- Ba2Ag3In4Sn in P-4m2: r2SCAN meta-GGA energy above hull 40 meV/atom, cohesive energy 2.96 eV/atom, states at Fermi level 0.47 per eV per atom, unenhanced Sommerfeld coefficient 11.0 mJ/(mol K²), density 7.08 g/cm³, formation energy with spin-orbit coupling -0.409 eV/atom